First-principles data

Zn2SeS (P-4m2) was studied in DFT-LDA, where its cell volume V equals 79.78 Å³ and its number of formula units Z equals 1.
Ni3Cu (I4/mmm) was studied in SevenNet-l3i5 (machine-learned potential), where its cell volume V equals 87.99 Å³ and its number of formula units Z equals 2.
Within r2SCAN+D3(BJ), Y3PS2 (#164) is found to have a cell volume V of 128.4 Å³ and a number of atoms in the cell of 6.
Within r²SCAN, ZrFeRhAl (#216) is found to have a cell volume V of 235.8 Å³ and a number of formula units Z of 4.